Calculated properties

Formula  Symmetry  Theory  Remark  Result
MnFePt4Ni4  P2/m  r2SCAN  not the ground state  unit cell volume 132.5 Å³; number of atoms in the cell 10
ordered Hf$_{0.5}$Ti$_{0.5}$Si  P2$_{1}$/m, No. 11  PBE  -  cell volume V (8 atoms) 129.4 Å³; volume per atom 16.18 Å³
Ti$_{2}$InSn  P4/mmm, No. 123  r2SCAN  -  cell volume 77.28 Å³; number of atoms in the cell 4
Ca$_{4}$Bi$_{2}$O  I4/mmm, No. 139  MACE-MPA-0+D3(BJ) (machine-learned potential)  -  volume of the conventional unit cell 365.8 Å³; number of atoms in the cell 14
K$_{2}$NiF$_{2}$Br$_{2}$  C2/m, No. 12  r2SCAN  -  unit cell volume (14 atoms) 310.4 Å³; volume per atom 22.17 Å³
LiIrS$_{2}$  P3m1, No. 156  r2SCAN  -  unit cell volume (Z = 1) 68.88 Å³
K2LiPO4  C2/m  r2SCAN  -  unit cell volume (Z = 4) 438.7 Å³
LaYAg$_{2}$Sn$_{2}$  P3m1, No. 156  r2SCAN  -  cell volume 151.9 Å³; number of formula units Z 1; volume per atom 25.31 Å³
spinel Sc$_{2}$CdS$_{4}$  -  PET-OMat-S (machine-learned potential)  -  cell volume (Z = 8) 1271 Å³; volume per atom 22.69 Å³
erbium disilicide  P6/mmm, No. 191  optB88-vdW  -  unit cell volume (Z = 1) 56.49 Å³; volume per atom 18.83 Å³
CoVO$_{4}$  Cc, No. 9  r²SCAN+U  -  conventional cell volume (Z = 4) 223.9 Å³
VMo$_{2}$C$_{2}$  Cmcm, No. 63  r2SCAN  -  unit cell volume 215.6 Å³; number of atoms in the cell 20
Yb$_{6}$Mg$_{2}$Sb$_{2}$Te$_{5}$  R-3m, No. 166  r²SCAN+rVV10  -  volume of the unit cell (hexagonal axes) 1322 Å³; number of atoms in the cell 45
NaPtPS$_{4}$  I4/mcm, No. 140  PBEsol  -  unit cell volume 647.1 Å³; number of formula units Z 4
Hf$_{3}$Ru$_{4}$Al  R-3m, No. 166  r2SCAN  -  unit cell volume (hexagonal axes) 383.6 Å³; number of formula units Z 3
strontium lanthanum nickel nitride SrLaNi₂N₂  P4̄m2, tetragonal  PET-OMat-S (machine-learned potential)  -  unit-cell volume 101.0 Å³; number of atoms in the cell 6
BaAgAuGeSe$_{4}$  C2, No. 5  r²SCAN+rVV10  -  unit cell volume 431.5 Å³; number of formula units Z 2; volume per atom 26.97 Å³
Zr6GeSb  Pm-3  r2SCAN  -  unit cell volume 170.6 Å³; number of atoms in the cell 8; volume per atom 21.33 Å³
Ta$_{3}$Ni  Pm-3n, No. 223  r²SCAN+rVV10  -  conventional cell volume (8 atoms) 128.7 Å³
MoSTe  R3m, No. 160  SevenNet-0+D3(BJ) (machine-learned potential)  -  unit cell volume (hexagonal axes) 184.3 Å³; number of atoms in the cell 9
CaNiBN  P4/nmm  r2SCAN  -  volume of the unit cell 93.20 Å³; number of formula units Z 2
Bi2MnAlO6  P4/mmm  r2SCAN  -  volume of the conventional unit cell (10 atoms) 111.5 Å³
ordered CoGe$_{0.5}$Si$_{0.5}$  P2$_{1}$, No. 4  PET-OMAD-S (machine-learned potential)  -  cell volume (8 atoms) 89.69 Å³
Ti6Ni17Ge7  I4mm  r2SCAN  -  conventional cell volume (60 atoms) 734.4 Å³; volume per atom 12.24 Å³